Computed values

Calculations on Nb2ZrC2 (R-3m, rhombohedral) with r²SCAN yield a net magnetic moment of 0.00 μB/formula unit.
With r²SCAN, we obtain for Zn4PdSr5 (P-1, triclinic) a net magnetic moment of 0.00 μB per formula unit.
With GGA-PBE, we obtain for double perovskite calcium magnesium tungstate a net magnetic moment of 0.00 μB per formula unit.
Calculations on Sr2BrCl3 (Pn-3m, cubic) with r2SCAN+rVV10 yield a total magnetic moment of 0.00 μB per formula unit.
Calculations on Li2SbAsO6 (R3, rhombohedral) with r2SCAN+rVV10 yield a total magnetic moment per formula unit of 0.00 μB.
Calculations on FePbO2 (P4/mmm, tetragonal) with HSEsol (remark: another spin order may be lower) yield a net magnetic moment of 3.89 μB per formula unit.
Calculations on Y2CeAs3 (P-3m1, trigonal) with r²SCAN (remark: the magnetic order is undecided) yield a magnetic moment per formula unit of 0.89 μB.
With r²SCAN, we obtain for Mn4CrTa5 (P4/mmm, tetragonal) a net magnetic moment of 0.81 μB/formula unit.
Calculations on Sn4CoGd2 (Amm2, orthorhombic) with r²SCAN (remark: the magnetic order is undecided) yield a total spin moment per formula unit of 0.00 μB.
With GGA-PBEsol, we obtain for Al7AgCa2 (P4mm, tetragonal) a net magnetic moment of 0.00 μB per formula unit.
With PBE+U, we obtain for GdBeKF6 (P21/m, monoclinic) a magnetic moment of 7.00 μB per formula unit.
With r2SCAN+rVV10, we obtain for Bi2Cu4O (Cmcm, orthorhombic) a total spin moment of 0.00 μB per formula unit.